## GaYZnSe2Te2 [C2]
GGA-PBEsol results
volume of the unit cell (14 atoms): 394.2 Å³

## LaLi3As2 [P-3m1]
r²SCAN results
volume of the unit cell (Z = 1): 115.6 Å³
volume per atom: 19.27 Å³

## Bi2Ba3K3Sb [P-62m]
r²SCAN results
volume of the unit cell: 380.8 Å³
number of formula units Z: 1
volume per atom: 42.31 Å³

## CoSrSeO6 [P312]
GGA-PBEsol results
volume of the unit cell: 110.1 Å³
number of atoms in the cell: 9
volume per atom: 12.23 Å³